Calculated properties

- rhombohedral Pd₃Mg₂Si₂ (R3m): r2SCAN imaginary part of the interband dielectric function at 3 eV 4.8, imaginary part of the interband dielectric function at 5 eV 8.1
- tetragonal Cu₂NbHfSi₄ (P4mm): r2SCAN imaginary part of the interband dielectric function at 0.5 eV 22, imaginary part of the interband dielectric function at 0.75 eV 27, imaginary part of the interband dielectric function at 1 eV 34, imaginary part of the interband dielectric function at 1.25 eV 26, imaginary part of the interband dielectric function at 1.5 eV 26, imaginary part of the interband dielectric function at 2 eV 31
- tetragonal AgPd₂Y₂ (P4/mbm): r2SCAN imaginary part of the interband dielectric function at 3 eV 9.9, imaginary part of the interband dielectric function at 5 eV 5.7
- hexagonal Pb₃Zr₅Se (P6₃/mcm): r2SCAN imaginary part of the interband dielectric function at 3 eV 16, imaginary part of the interband dielectric function at 5 eV 12
- tetragonal Al₃Pd₁₂Sb (P4/mmm): r2SCAN imaginary part of the interband dielectric function at 3 eV 13, imaginary part of the interband dielectric function at 5 eV 5.9
- tetragonal Sn₈RhSr₂ (P4/mmm): r2SCAN imaginary part of the interband dielectric function at 3 eV 11, imaginary part of the interband dielectric function at 5 eV 5.3
- tetragonal RuCaSi₃ (I4mm): r2SCAN imaginary part of the interband dielectric function at 0.5 eV 93, imaginary part of the interband dielectric function at 0.75 eV 69, imaginary part of the interband dielectric function at 1 eV 37, imaginary part of the interband dielectric function at 1.25 eV 26, imaginary part of the interband dielectric function at 1.5 eV 26, imaginary part of the interband dielectric function at 2 eV 17
- hexagonal GaPd₂Y (P6₃/mmc): r2SCAN imaginary part of the interband dielectric function at 3 eV 8.6, imaginary part of the interband dielectric function at 5 eV 7.2